DFT results

Compound, Space group, Method, Remark, Result
PbWF6, Fm-3m, DFT-LDA, -, unit cell volume 652.1 Å³; number of formula units Z 4
Cu3Cr4Te8, Imm2, r²SCAN, -, unit-cell volume 728.1 Å³; number of atoms in the cell 30
Li2Hf3ON4, Immm, r²SCAN, -, volume of the conventional unit cell (Z = 2) 219.2 Å³
PrAlH6, R-3m, GGA-PBEsol, -, unit cell volume (hexagonal axes) 208.2 Å³; number of atoms in the cell 24
4H-zinc sulfide, -, DFT-LDA, -, unit cell volume 149.7 Å³; number of atoms in the cell 8
Mo2C, Pbcn, GGA-PBE, -, unit-cell volume 150.3 Å³; number of atoms in the cell 12
ScNiRhSi3, I4/mmm, r²SCAN, -, unit cell volume (24 atoms) 356.4 Å³
HfZr5Al2N2, Amm2, HSE, -, unit cell volume (20 atoms) 344.5 Å³
Hf3ZrO8, P-42m, MACE-MPA-0 (machine-learned potential), doubtful: this method may have relaxed the cell to another structure than the given one, volume of the conventional unit cell 136.9 Å³; number of formula units Z 1
MgZnCu2N, P4/mmm, r²SCAN, -, volume of the conventional unit cell 67.85 Å³; number of atoms in the cell 5
Zr2Ir, I4/mcm, DFT-LDA, -, unit-cell volume (12 atoms) 231.5 Å³
Li8SeS3, Pm-3m, GGA-PBEsol, -, cell volume V 188.0 Å³; number of formula units Z 1; volume per atom 15.66 Å³